Task: estimate the DFT (r2SCAN) result for Be3O2F2 (space group Cmc21).
Answer: net magnetisation 0.00 μB per formula unit